Simulation summary

## PdNi2Sn (P4/mmm)
DFT (PBEsol) results
unit cell volume: 54.34 Å³
number of atoms in the cell: 4
volume per atom: 13.58 Å³

## Pb3ZrNb2O9 (Cmmm)
PET-OMat-S (machine-learned potential) results
unit cell volume (30 atoms): 425.0 Å³

## Zn2ZrO4 (Fd-3m)
vdW-DF3-opt2 results
unit cell volume (56 atoms): 663.1 Å³
volume per atom: 11.84 Å³

## Er2Ni2Al (Immm)
r2SCAN meta-GGA results
unit cell volume (10 atoms): 180.6 Å³

## BeO (P42/mnm)
HSE06 hybrid DFT results
unit cell volume: 56.72 Å³
number of atoms in the cell: 8
volume per atom: 7.090 Å³

## Sr7Ca4W2Re2O24 (I41/a)
r2SCAN meta-GGA results
unit cell volume (156 atoms): 2145 Å³
volume per atom: 13.75 Å³

## Ir5Pt (Cmmm)
SevenNet-0 (machine-learned potential) results
unit cell volume (Z = 2): 177.7 Å³

## BaMgF4 (Cmc21)
r2SCANh results
unit cell volume: 345.6 Å³
number of formula units Z: 4

## ZrHfO4 (I41/a)
PET-MAD-S 1.6+D3(BJ) (machine-learned potential) results
unit cell volume: 266.6 Å³
number of formula units Z: 4

## ordered Zr0.5Ti0.5TaGe (I4mm)
MACE-MPA-0 (machine-learned potential) results
unit cell volume (12 atoms): 217.2 Å³
volume per atom: 18.10 Å³

## CsTlPbO4 (P2/m)
r2SCAN+rVV10 results
unit cell volume (Z = 1): 139.6 Å³
volume per atom: 19.94 Å³

## HfTaNbN3 (I4mm)
r2SCAN meta-GGA results
unit cell volume: 132.9 Å³
number of formula units Z: 2